Within PBE+D3, bcc Fe (space group #229) is found to have a volume of the unit cell (2 atoms) of 22.10 Å³.

SiNbO4 (space group I-4m2) was studied in r2SCAN, where its cell volume equals 130.8 Å³ and its number of atoms in the cell equals 12.

AgK3H2N2 (space group #160) was studied in PBE, where its cell volume (hexagonal axes) equals 463.6 Å³ and its number of formula units Z equals 3.

Within PBE, beta-Co is found to have a unit cell volume (4 atoms) of 43.86 Å³.

SmNaCs2Br6 (space group #225) was studied in r2SCAN+rVV10, where its cell volume (Z = 4) equals 1446 Å³.

Within WC, MnMgF6 (space group #149) is found to have a unit cell volume of 88.55 Å³ and a number of formula units Z of 1.

fluorite-type CoSi2 was studied in PBEsol, where its unit cell volume (Z = 4) equals 149.9 Å³.

Within r2SCAN, AlW3Zr2 (space group #194) is found to have a cell volume V (12 atoms) of 217.1 Å³ and a volume per atom of 18.09 Å³.

Within PBEsol, Rh5CoMoGe (space group #47) is found to have a volume of the unit cell (8 atoms) of 106.4 Å³.

PtSrSbAs (space group #11) was studied in PBEsol, where its unit cell volume (Z = 2) equals 192.8 Å³.

Within r2SCAN+U, Cr8Al7YSb8O48 (space group #35) is found to have a cell volume V of 1467 Å³, a number of atoms in the cell of 144 and a volume per atom of 10.19 Å³.

CuIrZr4 (space group #65) was studied in PBEsol, where its unit-cell volume (Z = 2) equals 225.1 Å³ and its volume per atom equals 18.76 Å³.

CaSn3S4 (space group Cm) was studied in r2SCAN+rVV10, where its volume of the conventional unit cell (Z = 2) equals 377.8 Å³.

V3MoNi8 (space group C2/m) was studied in MACE-MPA-0 (machine-learned potential), where its unit cell volume equals 282.0 Å³ and its number of formula units Z equals 2.

Within r2SCAN, Al5Ga6InO18 (space group #143) is found to have a unit cell volume (Z = 1) of 282.0 Å³.

Within PET-OMat-S (machine-learned potential), GeCSi6 (space group #8) is found to have a volume of the conventional unit cell (16 atoms) of 286.2 Å³.

Within PBEsol, Ga2Ca3O6 (space group #167) is found to have a volume of the unit cell (hexagonal axes) of 890.9 Å³, a number of atoms in the cell of 66 and a volume per atom of 13.50 Å³.

ordered Ge0.3Si0.7 (space group #160) was studied in HSE06, where its unit cell volume (hexagonal axes, 30 atoms) equals 626.0 Å³.

TiSnPb2O6 (space group #107) was studied in PBE, where its volume of the unit cell equals 298.4 Å³ and its number of formula units Z equals 2.

YLaCN2O2 (space group #156) was studied in vdW-DF-cx, where its cell volume equals 106.2 Å³, its number of atoms in the cell equals 7 and its volume per atom equals 15.17 Å³.

Within r2SCAN, Al5N3As2 (space group #139) is found to have a cell volume of 260.0 Å³ and a number of formula units Z of 2.

Within r2SCAN, NbZrHfVO8 (space group #82) is found to have a unit cell volume (24 atoms) of 259.0 Å³.

ScHg2RbTe4 (space group #23) was studied in r2SCAN, where its cell volume V (Z = 2) equals 639.9 Å³.

Within r2SCAN+D3(BJ)-ATM, Ti2GeC (space group #166) is found to have a cell volume (hexagonal axes, 12 atoms) of 159.4 Å³.

Within r2SCAN, SnAu2Y2 (space group #71) is found to have a unit cell volume (10 atoms) of 236.7 Å³ and a volume per atom of 23.67 Å³.

NiSe2O7 (space group #15) was studied in r2SCAN+U+rVV10, where its unit cell volume (Z = 4) equals 555.2 Å³.

MoZrN2 (space group #187) was studied in PET-OMAD-S (machine-learned potential), where its volume of the conventional unit cell (4 atoms) equals 43.32 Å³.

MnRe4C3 (space group #187) was studied in r2SCAN, where its volume of the unit cell (8 atoms) equals 86.72 Å³.

AlFe3Y2 (space group #166) was studied in r2SCAN, where its volume of the conventional unit cell (hexagonal axes, Z = 3) equals 314.8 Å³.

Au5AgPd2 (space group #55) was studied in r2SCAN, where its cell volume V equals 268.5 Å³ and its number of formula units Z equals 2.

Ag3TeF (space group #146) was studied in PBEsol, where its cell volume (hexagonal axes, Z = 3) equals 309.5 Å³ and its volume per atom equals 20.63 Å³.

Within r2SCAN+rVV10, CdBaSi (space group #74) is found to have a cell volume of 340.0 Å³ and a number of formula units Z of 4.